DFT results

| compound | symmetry | method | remark | total spin moment [μB per formula unit] |
|---|---|---|---|---|
| AgAl2CTa3 | Fd-3m, No. 227 | DFT (r2SCAN) | - | 0.00 |
| AuO2Sm | R-3m, No. 166 | hybrid DFT (HSE06) | another spin order may be lower | 5.0 |
| S3Sr | Aea2, No. 41 | DFT (r2SCAN) | - | 0.00 |
| Fe4O13P5 | P-1, No. 2 | DFT (r2SCAN) | not the ground state | 19.00 |
| B2MnNb2 | P4/mbm, No. 127 | DFT (LDA) | - | 0.29 |
| CrWN2 | P-6m2 | DFT-PBEsol | not the ground state | 0.37 |
| Cr3CsRb2Se6 | Cm, No. 8 | DFT (LDA) | another spin order may be lower | 9.0 |
| BaF6Mo | R-3, No. 148 | DFT (r2SCAN) | - | 2.0 |